First-principles data

[r2SCAN+U with spin-orbit coupling] orthorhombic BiCrO₃: spin canting angle = 1.33 degrees, weak ferromagnetic moment per magnetic atom = 0.058 μB
[r²SCAN] La₂MgPd₄Al₃(001) [P4̄m2], outermost layer half a plane of Pd, subsurface MgAl: work function = 3.69 eV
[r²SCAN] LaCuGa [P6₃/mmc] (remark: doubtful: it relaxed to a cell whose proportions differ from the given one's by over 8%): second-order elastic constant C33 = 68.06 GPa, second-order elastic constant C44 = 15.02 GPa, polycrystalline Poisson's ratio ν (Hill average) = 0.388, longitudinal sound velocity v_l (polycrystalline) = 3.703 km s⁻¹, S-wave velocity of the polycrystalline material = 1.586 km s⁻¹, Debye characteristic temperature from elastic data = 188.7 K
[r²SCAN] CaSnWO₆ [P3̄1c]: electron effective mass in the ab plane = 0.61 mₑ, electron effective mass along c = 38 mₑ
[r2SCAN with HSE06 band edges] Ba(AsF₆)F [P1̄], native fluorine interstitial (Fᵢ): trap level E_t − E_v (0/+) = 1.34 eV, trap depth E_c − E_t (0/+) = 5.05 eV, trap level E_t − E_v (-/0) = 2.20 eV, trap depth E_c − E_t (-/0) = 4.19 eV
[r²SCAN] TlCdHfF7 [Cmcm]: formation energy from the elements = -3.21 eV atom⁻¹
[r²SCAN] TiNbVAl [F-43m]: ε_1 at 633 nm = 6.7, ε″(633 nm) = 32
[r²SCAN] CoIr3 [C2/m], (111) surface, ending in CoIr3 over CoIr3: mean tensile surface stress (τ_11 + τ_22)/2 = 3.6 N/m
[r2SCAN+rVV10] C₁₀H₂₂Cl₆Ga₂Se₂ [P1̄]: C24 = 0.4 GPa, C25 = 1.2 GPa, C26 = 3.5 GPa, C34 = -2.9 GPa, C35 = 0.6 GPa, C36 = -2.0 GPa
[r²SCAN] ScCoZn₃ [P1̄]: density ρ = 6.65 g/cc
[r²SCAN] Sc5TaN6 [C2/m]: C44 = 183 GPa, C55 = 183 GPa, C66 = 182 GPa, C15 = -1.5 GPa, C25 = 2.9 GPa, C35 = -0.3 GPa
[r²SCAN] Cs₂Zr(IO₃)₆ [R3̄], absolute temperature 300 K: cubic-to-harmonic force ratio in percent at classical thermal displacements = 16, percentage of the inverse lifetime of heat-carrying phonons due to four-phonon collisions = 18, percent of lattice heat conduction due to interband phonon tunneling = 32
[r²SCAN] stannite CuZn2GaSe4 [I-42m] (remark: signs depend on the cell's orientation): r63 Pockels coefficient = -2.61 pm/V, r41 Pockels coefficient = -2.51 pm/V
[r²SCAN] Zr₂Nb₂Ru [I4/mmm]: absorption cross section per unit volume of a small sphere in water from 400 to 700 nm = 12 μm²/μm³, absorption cross section per unit volume of a small sphere in water from 700 to 1350 nm = 4.4 μm²/μm³
[r²SCAN] TiMo₂Ga [Ama2]: density of states at the Fermi level = 0.97 per eV per atom
[r²SCAN] Ca₄In₂N [I4₁/amd]: ε_1 at 633 nm = 4.4, ε″(633 nm) = 19
[r2SCAN+U] GdTi₂O₅(101) [Pbam], outermost layer Ti, subsurface GdO₂, pattern: 2 of 2 that end so: calculated E_g,surf = 0.81 eV
[r²SCAN] B substituting for Ge at the NiGe(001)/Ge(001) interface, 1.03 × 10¹⁴ atoms per square centimeter (remark: another sort of site lies lower; the Fermi level reaches a band edge; an idealized interface; this method failed its lab check): electron Schottky barrier height = 0.38 eV, p-type SBH = -0.03 eV
[HSE06+SOC] Ag2HgGeTeS3 [Cm], holes: thermopower at 900 K for a doping level of 1e+18 cm⁻³ = 301 μV/K, thermopower at 900 K for a doping level of 1e+19 cm⁻³ = 503 μV/K, thermopower at 900 K for a doping level of 1e+20 cm⁻³ = 313 μV/K, thermopower at 900 K for a doping level of 1e+21 cm⁻³ = 124 μV/K
[HSE] BaRh₂Sb₂ [I4/mmm]: calculated band gap E_g = 0.00 eV
[HSE] LaMg2NbN4 [Pmn21], Nb vacancy (remark: further charges may be stable): trap level E_t − E_v (+/3+) = 1.28 eV, trap depth E_c − E_t (+/3+) = 2.22 eV, trap level E_t − E_v (-/+) = 2.33 eV, trap depth E_c − E_t (-/+) = 1.17 eV, trap level E_t − E_v (5-/-) = 2.60 eV, trap depth E_c − E_t (5-/-) = 0.90 eV
[r2SCAN+rVV10] LaRh₂(110) grown on MgO(100) (remark: this method failed a lab check: work of separation): interface separation energy = 1.17 J/m2
[r²SCAN] KSbF5 [Cm]: average QTAIM charge of K = 0.92 e, average QTAIM charge of Sb = 2.79 e, average QTAIM charge of F = -0.74 e
[r²SCAN] half-Heusler VCoSn [F-43m], at 300 K: frequency at 50% cumulative lattice thermal conductivity for 100 nm grains = 96 cm⁻¹, frequency at 90% cumulative lattice thermal conductivity for 100 nm grains = 239 cm⁻¹